DFT results

Formula & Symmetry & Theory & DD-r2SCANH minimum direct gap minus fundamental gap [eV] \\
\hline
Al2SbAs & #115 & DD-r2SCANH with spin-orbit coupling & 0.00 \\